Computed values

DFT (r2SCAN) gives Yb4Ta6C9 (P2/m) a volume of the conventional unit cell (19 atoms) of 247.0 Å³.
DFT-PBEsol gives tetragonal CuAu₄Ni (P4/mmm) a unit-cell volume (Z = 1) of 89.73 Å³ and a volume per atom of 14.95 Å³.
DFT (r2SCAN) predicts that cubic NbDyRa₂O₆ (Fm3̄m) has a conventional cell volume (Z = 4) of 623.6 Å³.
DFT-PBE predicts that rhombohedral PtCdF₆ (R3̄m) has a volume of the conventional unit cell (hexagonal axes, 24 atoms) of 435.5 Å³ and a volume per atom of 18.14 Å³.
DFT-PBEsol gives Ga2Al3As3Sb2 (R3m) a cell volume (hexagonal axes, 30 atoms) of 760.5 Å³.
DFT (r2SCAN) predicts that monoclinic SrGeV₂O₈ (C2/m) has a cell volume (Z = 2) of 329.8 Å³.
DFT-PBEsol predicts that orthorhombic Mo₄W₃Ta (Pmmm) has a conventional cell volume (8 atoms) of 125.6 Å³.
DFT-PBEsol predicts that hexagonal Bi₃Ba₅ (P6₃/mcm) has a unit-cell volume (16 atoms) of 697.0 Å³.
DFT-PBEsol gives YTaO4 (P-4m2) a unit cell volume (6 atoms) of 67.46 Å³.
DFT (LDA) gives monoclinic Al₂Cu₄Y₃ (C2/m) a unit-cell volume of 322.1 Å³ and a number of atoms in the cell of 18.
DFT (r2SCAN) gives Ag2SCl6 (C2/m) a volume of the unit cell (Z = 2) of 416.2 Å³ and a volume per atom of 23.12 Å³.
DFT-PBEsol gives 2H delafossite CuYO₂ a unit-cell volume (8 atoms) of 120.4 Å³.
DFT (LDA) predicts that trigonal Bi₂NaH₂I (P3̄m1) has a conventional cell volume (Z = 1) of 157.0 Å³.
PET-OMAD-S+D3(BJ) (machine-learned potential) gives rhombohedral Al₂CS (R3m) a unit cell volume (hexagonal axes, 12 atoms) of 179.2 Å³.
DFT-PBEsol gives IrTi7 (Fm-3m) a volume of the unit cell (Z = 4) of 511.2 Å³.
DFT (r2SCAN) gives hexagonal ordered Ta₀.₅Nb₀.₅C (P6̄m2) a unit cell volume (4 atoms) of 52.41 Å³.
DFT-PBEsol predicts that Cd5SSeTe3 (R3m) has a cell volume V (hexagonal axes) of 930.1 Å³ and a number of atoms in the cell of 30.
r2SCAN+D4 predicts that rhombohedral ordered InP₀.₅As₀.₅ (R3̄m) has a unit cell volume (hexagonal axes) of 259.2 Å³, a number of atoms in the cell of 12 and a volume per atom of 21.60 Å³.
MS2 gives L12 ScAl3 (Pm-3m) a unit cell volume (Z = 1) of 68.04 Å³.
CHGNet 0.3.0 (machine-learned potential) gives tetragonal AlYBi₂O₆ (P4/mmm) a volume of the unit cell (10 atoms) of 137.4 Å³.
DFT-PBEsol predicts that tetragonal Ga₅AlPd₂Ni₈ (I4/mmm) has a cell volume V (32 atoms) of 383.1 Å³ and a volume per atom of 11.97 Å³.
DFT-PBEsol gives orthorhombic CuAg₅Ge₂ (Pmm2) a cell volume V of 128.7 Å³, a number of formula units Z of 1 and a volume per atom of 16.09 Å³.
r2SCAN+rVV10 gives trigonal ordered ZrSe₁.₆Te₀.₄ (P3m1) a cell volume (15 atoms) of 401.2 Å³ and a volume per atom of 26.75 Å³.
hybrid DFT (HSE06) gives triclinic GaAlZn₃CdNa₂S₈ (P1) a volume of the conventional unit cell of 356.0 Å³, a number of formula units Z of 1 and a volume per atom of 22.25 Å³.
DFT-PBE gives tetragonal NiTi₂ (I4/mcm) a unit cell volume of 179.4 Å³, a number of atoms in the cell of 12 and a volume per atom of 14.95 Å³.
HSE06+D3 gives rhombohedral Al₄GaRhNi₄ (R3m) a unit-cell volume (hexagonal axes, Z = 3) of 348.0 Å³.
DFT (r2SCAN) predicts that Ti4GeC2P (P-6m2) has a unit cell volume (8 atoms) of 103.8 Å³.
DFT (r2SCAN) predicts that Y2TiRh3 (P4/mmm) has a volume of the unit cell (6 atoms) of 108.9 Å³ and a volume per atom of 18.15 Å³.
DFT-PBEsol gives triclinic ordered AlP₀.₅As₀.₅ (P1̄) a unit-cell volume of 135.2 Å³ and a number of atoms in the cell of 8.
r2SCAN+rVV10 gives orthorhombic Au₂La (Imma) a volume of the conventional unit cell (12 atoms) of 282.5 Å³ and a volume per atom of 23.54 Å³.
hybrid DFT (HSE06) predicts that monoclinic Sn₂NiSr (P2₁/m) has a volume of the unit cell (Z = 2) of 194.0 Å³.
DFT (r2SCAN) gives CrSi2-type Sn₂Hf a unit-cell volume (9 atoms) of 200.6 Å³.